Simulation summary

r2SCAN meta-GGA predicts that Y₂Ru₄IrB₄ in No. 69 has a field gradient Vzz (Y) of -9.35 ×10²¹ V/m², a field gradient's asymmetry (Y) of 0.47, a field gradient Vzz (B) of 1.05 ×10²¹ V/m², a quadrupole coupling size (B) of 1.03 MHz and a highest NQR line (B) of 0.531 MHz.
r2SCAN+rVV10 predicts that C₃H₇ClN₆ in No. 12 has an electron effective mass of 3.90 m_e.
r2SCAN meta-GGA predicts that CrCoSi in No. 62 has a bulk modulus of 169 GPa.
HSE06 + spin-orbit coupling gives the InP/Zn₀.₆₂₅Cd₀.₃₇₅S₀.₀₆₂₅Se₀.₉₃₇₅ heterojunction, strained to InP (110) a hole barrier from the first layer into the second of 0.417 eV, a calculated first layer's gap of 1.38 eV and a calculated second layer's gap of 1.77 eV.
r2SCAN+rVV10 gives ScHfTe₄ in No. 10 a shear modulus of 15.3 GPa, a Young's modulus of 39.1 GPa, a Poisson ratio of 0.28, a density of 6.68 g/cm³, a hydrostatic bulk modulus of 29.1 GPa and a universal anisotropy index of 1.3.
r2SCAN+U+rVV10 gives FeAl₂I₈ in No. 12 an electrons per atom (filled shells, Fe 3d) of 6.3, a band centre from the valence band top (filled shells, Fe 3d) of -4.04 eV, an electrons per atom (filled shells, Al 3p) of 1.8, an electrons per atom (filled shells, I 5p) of 5.3 and a band centre from the valence band top (filled shells, I 5p) of -1.56 eV.
DD-RSH-CAM gives interstitial Sr in Sr2(CN2)Cl2 in C2/m (remark: further charges may be stable) a transition level above valence band (+2/0) of 5.16 eV and a transition level below conduction band (+2/0) of 1.96 eV.
r2SCAN meta-GGA gives HfAs₂ in No. 129 an absorption of a small sphere in water (400 to 700 nm) of 11 μm²/μm³ and an absorption of a small sphere in water (700 to 1350 nm) of 5.4 μm²/μm³.